| Formula | Symmetry | Method | K0 [GPa] |
|---|---|---|---|
| monoclinic TaNbVSi6 | P2 | PET-MAD-S 1.6 (machine-learned potential) | 168 |
| trigonal PdZrF6 | P-31c | r²SCAN | 33 |
| cubic Ba2MgMoO6 | Fm-3m | r²SCAN | 134 |
| orthorhombic Hf2PdN | Cmcm | r²SCAN | 200 |
| orthorhombic CaAu2Al | Pnma | GGA-PBEsol | 81 |
| trigonal Ba3P2O2Se6 | P-3m1 | GGA-PBEsol | 32 |
| triclinic BiCuO(AsO4) | P-1 | r²SCAN | 47 |
| rhombohedral Mg2RhAl3 | R-3m | HSE | 99 |
| triclinic C12H8F12I2N2 | P-1 | r²SCAN+rVV10 | 12 |
| Ce3Th4O14 | C2/m | r²SCAN | 195 |
| tetragonal Tm4Mn4Sn7 | I4/mmm | r²SCAN | 71 |
| monoclinic Ca3CoC4 | C2/m | r²SCAN | 72 |
| tetragonal Co2PdPtSi2 | P4mm | r²SCAN | 211 |
| Mn2TiO4 | P4322 | r²SCAN+U | 156 |
| Ti3VN4 | Pm-3m | r²SCAN | 289 |
| rhombohedral Ti2CAs | R3m | r²SCAN | 174 |
| orthorhombic Tb2FeCo2 | Immm | r²SCAN | 94 |
| cubic Cd3SbI3 | Pm-3m | optB88-vdW | 37 |
| trigonal SrScNi2Ga2 | P-3m1 | SevenNet-l3i5 (machine-learned potential) | 65 |
| orthorhombic BaCdO2 | Pnma | r²SCAN+rVV10 | 99 |
| cubic Mo3Ni3C | Fd-3m | r²SCAN | 284 |
| rhombohedral ScTa3Fe8 | R3m | r²SCAN | 176 |
| tetragonal Hf2Ni2Rh4C | I4/mmm | r²SCAN | 233 |
| orthorhombic MoReC | Pna2_1 | r²SCAN | 343 |
| orthorhombic CuAl5 | Pmmm | MACE-MPA-0 (machine-learned potential) | 85 |
| orthorhombic Ca2MnWN4 | Pmn2_1 | r²SCAN | 101 |
| cubic Li3Y3W2O12 | Ia-3d | r²SCAN | 143 |
| skutterudite NdOs4Sb12 | - | r²SCAN | 110 |
| Cu2Fe2Ge4O13 | P21/m | r²SCAN+U | 96 |
| BaTi5N6 | P4/nmm | r²SCAN | 165 |
| monoclinic Ag2MgMnO4 | P2/m | r²SCAN+U | 143 |
| skutterudite Co2Ge3Te3 | - | r²SCAN | 92 |